[r2SCAN+SOC] Cu3 Se2 Tl1 (C2/m, No. 12), conduction electrons (remark: The undoped crystal's own electrons and holes change the coefficient by 10 μV/K or more up to 10¹⁸ per cm³ at 300 K, up to 10²⁰ at 600 K and up to 10²⁰ at 900 K, and the second set's often at heavier doping and lower temperature too. Those values hang on the gap, and on giving electrons and holes the same relaxation time. r2SCAN usually makes a gap too narrow. HSE06 gives these bands a gap of 0.62 eV): highest power factor normalised by the relaxation time at 300 K = 11 ×10¹⁰ W/(m K² s), highest power factor normalised by the relaxation time at 600 K = 31 ×10¹⁰ W/(m K² s), highest power factor normalised by the relaxation time at 900 K = 48 ×10¹⁰ W/(m K² s)
[HSE06+SOC] Bi2 O1 Sr4 (I4/mmm, No. 139), conduction electrons: largest ratio of power factor to scattering time at 300 K with a thermopower of at least 100 μV/K in magnitude = 2.4 ×10¹⁰ W/(m K² s), largest ratio of power factor to scattering time at 600 K with a thermopower of at least 100 μV/K in magnitude = 7.4 ×10¹⁰ W/(m K² s), largest ratio of power factor to scattering time at 900 K with a thermopower of at least 100 μV/K in magnitude = 26 ×10¹⁰ W/(m K² s)
[r2SCAN+SOC] ordered Hg0.75Zn0.25S (P-43m, No. 215), conduction electrons (remark: The undoped crystal's own electrons and holes change the coefficient by 10 μV/K or more up to 10¹⁸ per cm³ at 600 K and up to 10¹⁸ at 900 K, and the second set's often at heavier doping and lower temperature too. Those values hang on the gap, and on giving electrons and holes the same relaxation time. r2SCAN usually makes a gap too narrow. HSE06 gives these bands a gap of 1.04 eV): highest power factor normalised by the relaxation time at 300 K = 0.90 ×10¹⁰ W/(m K² s), highest power factor normalised by the relaxation time at 600 K = 2.6 ×10¹⁰ W/(m K² s), highest power factor normalised by the relaxation time at 900 K = 4.9 ×10¹⁰ W/(m K² s)
[HSE06+SOC] SrYScTe4 (P2/m), holes: largest ratio of power factor to scattering time at 300 K with a thermopower of at least 100 μV/K in magnitude = 2.7 ×10¹⁰ W/(m K² s), largest ratio of power factor to scattering time at 600 K with a thermopower of at least 100 μV/K in magnitude = 8.9 ×10¹⁰ W/(m K² s)
[HSE06+SOC] ilmenite-type ZnSnO3 (R-3), holes: highest power factor normalised by the relaxation time at 300 K = 33 ×10¹⁰ W/(m K² s), highest power factor normalised by the relaxation time at 600 K = 43 ×10¹⁰ W/(m K² s), highest power factor normalised by the relaxation time at 900 K = 44 ×10¹⁰ W/(m K² s)
[r2SCAN+SOC] O8 Rb1 S2 Sc1 (P-3m1, No. 164), conduction electrons: highest power factor normalised by the relaxation time at 300 K = 6.3 ×10¹⁰ W/(m K² s), highest power factor normalised by the relaxation time at 600 K = 14 ×10¹⁰ W/(m K² s), highest power factor normalised by the relaxation time at 900 K = 27 ×10¹⁰ W/(m K² s)
[r2SCAN+SOC] SiSeS (Ima2), electrons: highest power factor normalised by the relaxation time at 300 K = 6.1 ×10¹⁰ W/(m K² s), highest power factor normalised by the relaxation time at 600 K = 15 ×10¹⁰ W/(m K² s), highest power factor normalised by the relaxation time at 900 K = 28 ×10¹⁰ W/(m K² s)
[r2SCAN+SOC] 1T-PtS2, conduction electrons (remark: The undoped crystal's own electrons and holes change the coefficient by 10 μV/K or more up to 10¹⁹ per cm³ at 900 K, and the second set's often at heavier doping and lower temperature too. Those values hang on the gap, and on giving electrons and holes the same relaxation time. r2SCAN usually makes a gap too narrow. HSE06 gives these bands a gap of 1.29 eV): highest power factor normalised by the relaxation time at 300 K = 54 ×10¹⁰ W/(m K² s), highest power factor normalised by the relaxation time at 600 K = 130 ×10¹⁰ W/(m K² s), highest power factor normalised by the relaxation time at 900 K = 190 ×10¹⁰ W/(m K² s)
[HSE06+SOC] HgGeSe (C2/m), holes: highest power factor normalised by the relaxation time at 300 K = 0.52 ×10¹⁰ W/(m K² s), highest power factor normalised by the relaxation time at 600 K = 1.6 ×10¹⁰ W/(m K² s), highest power factor normalised by the relaxation time at 900 K = 3.2 ×10¹⁰ W/(m K² s)
[r2SCAN+SOC] Cu2 Nb8 O21 (C2/m, No. 12), hole transport (remark: The undoped crystal's own electrons and holes change the coefficient by 10 μV/K or more up to 10¹⁸ per cm³ at 600 K and up to 10¹⁹ at 900 K, and the second set's often at heavier doping and lower temperature too. Those values, of which some even have their sign reversed, hang on the gap, and on giving electrons and holes the same relaxation time. r2SCAN usually makes a gap too narrow. HSE06 gives these bands a gap of 2.09 eV; The holes are so heavy that they may hop rather than move in bands, which the calculation assumes): highest power factor normalised by the relaxation time at 300 K = 8.7 ×10¹⁰ W/(m K² s), highest power factor normalised by the relaxation time at 600 K = 7.8 ×10¹⁰ W/(m K² s), highest power factor normalised by the relaxation time at 900 K = 6.4 ×10¹⁰ W/(m K² s)
[r2SCAN+SOC] Cu2MgSiSe4 (Pmn21), holes: largest ratio of power factor to scattering time at 300 K with a thermopower of at least 100 μV/K in magnitude = 5.7 ×10¹⁰ W/(m K² s)
[HSE06+SOC] F6 Ge2 Zn1 (C2/c, No. 15), conduction electrons: highest power factor normalised by the relaxation time at 300 K = 25 ×10¹⁰ W/(m K² s), highest power factor normalised by the relaxation time at 600 K = 40 ×10¹⁰ W/(m K² s), highest power factor normalised by the relaxation time at 900 K = 44 ×10¹⁰ W/(m K² s)